Computed values

Formula  Space group  Theory  Volume of the conventional unit cell [Å³]  Number of formula units Z  Volume per atom [Å³]
Nb6NiPt intermetallic  Pm-3  HSE06  133.2  1  16.65